DFT results

## NaInI2 in R3m
r²SCAN+rVV10 results
dNN(Na–I): 3.19 Å
dNN(In–I): 3.47 Å

## CaPtAg in Imma
DFT (r2SCAN) results
Ag–Ag nearest-neighbor distance: 2.70 Å
dNN(Pt–Ag): 2.76 Å
dNN(Ca–Pt): 3.21 Å

## YRuGa2 in P21/m
DFT (r2SCAN) results
Ga–Ga nearest-neighbor distance: 2.53 Å
dNN(Ru–Ga): 2.60 Å
dNN(Y–Ru): 2.79 Å

## KNa2At3 in I4/mmm
r²SCAN+rVV10 results
dNN(Na–At): 3.26 Å
dNN(K–At): 3.42 Å

## WIrPt in Imm2
DFT (r2SCAN) results
dNN(W–Ir): 2.72 Å
dNN(Ir–Pt): 2.73 Å

## YSc2AlN in P4/mmm
DFT (r2SCAN) results
dNN(Sc–N): 2.22 Å
dNN(Y–N): 2.36 Å
dNN(Y–Al): 3.14 Å

## K3AgPb2O6 in C2/m
DFT (r2SCAN) results
dNN(Pb–O): 2.22 Å
dNN(Ag–O): 2.46 Å
dNN(K–O): 2.59 Å

## WMnCo2 in P4/mmm
DFT (r2SCAN) results
dNN(Mn–Co): 2.55 Å
dNN(W–Co): 2.55 Å

## Sr6PdZn5 in Cmmm
DFT (r2SCAN) results
dNN(Sr–Zn): 3.26 Å
dNN(Sr–Pd): 3.27 Å

## La2CuIn2 in C2/m
DFT (r2SCAN) results
dNN(Cu–In): 2.71 Å
dNN(La–Cu): 3.29 Å
dNN(La–In): 3.30 Å

## smithsonite (ZnCO3)
DFT (r2SCAN) results
dNN(C–O): 1.29 Å
dNN(Zn–O): 2.11 Å

## Mn3C in Pnma
DFT (r2SCAN) results
dNN(Mn–C): 2.04 Å